Zr<sub>2</sub>LaRbO<sub>6</sub> (Amm2) | PBE | unit-cell volume (Z = 2): 293.6 Å³ | volume per atom: 14.68 Å³
SrNa<sub>4</sub>S<sub>2</sub>F<sub>2</sub> (P4/mmm) | PBE+D3(BJ) | unit-cell volume: 229.2 Å³ | number of atoms in the cell: 9